Computed values

With r2SCAN, we obtain for a self-trapped electron polaron in Cu2CdGeSe2S2 in Fmm2, orthorhombic (remark: no self-trapped carrier was found) an energy gain upon self-trapping of 0.00 eV.
With r2SCAN, we obtain for a hole trapped by its own lattice distortion in Sc2(SeO3)2(SeO4) in P21/c, monoclinic an energy gain upon self-trapping of 0.85 eV, a level position above the VBM of 2.11 eV, a lattice distortion energy of 1.26 eV and a hopping energy barrier E_hop of 0.43 eV.
Calculations on a self-trapped electron in Mg2SnGeP4 in I-4 with r2SCAN (remark: no self-trapped carrier was found) yield an energy gain upon self-trapping of 0.00 eV.
Calculations on a hole trapped by its own lattice distortion in lead diselenide (PbSe2) in Pa-3, cubic with r2SCAN+rVV10 (remark: no self-trapped carrier was found) yield an energy gain upon self-trapping of 0.00 eV.
With r2SCAN, we obtain for a hole trapped by its own lattice distortion in magnesium orthotellurate (Mg3TeO6) in R3, rhombohedral an energy gain upon self-trapping of 0.99 eV, a level position above the VBM of 2.34 eV, a lattice distortion energy of 1.35 eV and a hopping energy barrier E_hop of 0.31 eV.
With r2SCAN, we obtain for a self-trapped hole in Y2ScN3 in P-3m1 (remark: no self-trapped carrier was found) an energy gain upon self-trapping of 0.00 eV.
With r2SCAN, we obtain for a self-trapped hole in β-RuP4 in P-1 (remark: no self-trapped carrier was found) an energy gain upon self-trapping of 0.00 eV.
Calculations on a self-trapped electron in C9H7NO4Zn in C2/c with r2SCAN+rVV10 yield an energy gain upon self-trapping of 0.39 eV, a trap level below the conduction band edge of 0.96 eV, a lattice distortion energy of 0.57 eV and a hopping energy barrier E_hop of 0.39 eV.
With r2SCAN+rVV10, we obtain for a hole trapped by its own lattice distortion in InSiS3 in C2/m, monoclinic an energy gain upon self-trapping of 0.27 eV, a level position above the VBM of 0.75 eV, a lattice distortion energy of 0.48 eV and a hopping energy barrier E_hop of 0.27 eV.
Calculations on a hole trapped by its own lattice distortion in monoclinic lithium boron nitride with r2SCAN yield an energy gain upon self-trapping of 0.26 eV, a level position above the VBM of 1.03 eV and a lattice distortion energy of 0.77 eV.
Calculations on a self-trapped hole in Na2Te2O5 in C2/c with r2SCAN yield an energy gain upon self-trapping of 0.44 eV, a level position above the VBM of 1.41 eV and a lattice distortion energy of 0.97 eV.
With r2SCAN, we obtain for a self-trapped electron in Cd3O2S in Cc (remark: no self-trapped carrier was found) an energy gain upon self-trapping of 0.00 eV.